{"formula": "InGa2NAs2", "sg": "P3m1", "xc": "PET-OMat-S (machine-learned potential)", "cell volume [Å³]": 128.1, "number of formula units Z": 1}
{"formula": "Mg3GeN3", "sg": "R-3", "xc": "hybrid DFT (HSE06)", "cell volume (hexagonal axes, 42 atoms) [Å³]": 557.4}
{"formula": "ZrWS5", "sg": "Pmn21", "xc": "r2SCAN+rVV10", "conventional cell volume (70 atoms) [Å³]": 1390, "volume per atom [Å³]": 19.86}
{"formula": "VW2MoSi8", "sg": "P4/mmm", "xc": "LAK", "conventional cell volume [Å³]": 160.3, "number of atoms in the cell": 12, "volume per atom [Å³]": 13.36}
{"formula": "In2AlAs3", "sg": "I-4m2", "xc": "DFT (PBEsol)", "cell volume [Å³]": 315.4, "number of atoms in the cell": 12, "volume per atom [Å³]": 26.28}
{"formula": "Er5Pd2Cu", "sg": "I4/mcm", "xc": "DFT (r2SCAN)", "unit-cell volume [Å³]": 753.3, "number of formula units Z": 4, "volume per atom [Å³]": 23.54}
{"formula": "Ba2MgSn6", "sg": "P-3m1", "xc": "DFT (PBEsol)", "unit cell volume [Å³]": 262.8, "number of atoms in the cell": 9, "volume per atom [Å³]": 29.20}
{"formula": "Hg2MnUO6", "sg": "C2", "xc": "r2SCAN+U", "conventional cell volume [Å³]": 366.0, "number of atoms in the cell": 20}
{"formula": "CdSn5O6", "sg": "P4mm", "xc": "PBE+D3(BJ)", "conventional cell volume [Å³]": 211.4, "number of atoms in the cell": 12}
{"formula": "V3Cr3RhGa", "sg": "R3", "xc": "PET-OMat-S (machine-learned potential)", "cell volume V (hexagonal axes) [Å³]": 310.0, "number of atoms in the cell": 24, "volume per atom [Å³]": 12.92}
{"formula": "Li4SbVO6", "sg": "C2/c", "xc": "PBE+U", "unit-cell volume [Å³]": 465.6, "number of atoms in the cell": 48}
{"formula": "YBiO2Cl2", "sg": "P4/nmm", "xc": "r2SCAN+D4", "unit cell volume [Å³]": 212.6, "number of atoms in the cell": 12, "volume per atom [Å³]": 17.72}
{"formula": "RuNiAl6", "sg": "P-6m2", "xc": "PET-OMat-S (machine-learned potential)", "unit cell volume (Z = 1) [Å³]": 120.5}
{"formula": "CaMnRuSi2", "sg": "P4/nmm", "xc": "DFT (r2SCAN)", "cell volume [Å³]": 173.7, "number of formula units Z": 2, "volume per atom [Å³]": 17.37}
{"formula": "Zn2GeSiAs4", "sg": "I-42m", "xc": "DFT (LDA)", "unit cell volume [Å³]": 341.5, "number of formula units Z": 2, "volume per atom [Å³]": 21.34}
{"formula": "DyNiSb", "sg": "F-43m", "xc": "hybrid DFT (HSE06)", "unit cell volume (Z = 4) [Å³]": 250.6}
{"formula": "In", "sg": "Fm-3m", "xc": "DFT (PBEsol)", "unit-cell volume (4 atoms) [Å³]": 101.8}
{"formula": "FePt2Ni9", "sg": "P4/mmm", "xc": "DFT (PBE)", "unit cell volume [Å³]": 142.1, "number of formula units Z": 1}
{"formula": "Mg2ZnN2", "sg": "I4/mmm", "xc": "vdW-DF-C09", "unit cell volume (10 atoms) [Å³]": 120.1}
{"formula": "Ca10Ge16B6O51", "sg": "Pba2", "xc": "DFT (PBEsol)", "cell volume V (166 atoms) [Å³]": 1881}
{"formula": "Ca6Se5", "sg": "C2/m", "xc": "hybrid DFT (HSE06)", "unit cell volume (Z = 2) [Å³]": 618.5, "volume per atom [Å³]": 28.11}
{"formula": "K2BeGeCl6", "sg": "R3", "xc": "AM05", "cell volume V (hexagonal axes) [Å³]": 1002, "number of atoms in the cell": 30}
{"formula": "MgPd5Cd2", "sg": "I4/mmm", "xc": "hybrid DFT (HSE06)", "cell volume (Z = 2) [Å³]": 259.3, "volume per atom [Å³]": 16.21}
{"formula": "Zn4P6N12S", "sg": "I-43m", "xc": "DFT (PBEsol)", "volume of the conventional unit cell (Z = 2) [Å³]": 546.7}